Simulation summary

Compound & Symmetry & Theory & Unit cell volume [Å³] & Number of atoms in the cell & Volume per atom [Å³] \\
\hline
MnMoSb$_{2}$ & #8 & r2SCAN+rVV10 & 3161 & 144 & 21.95 \\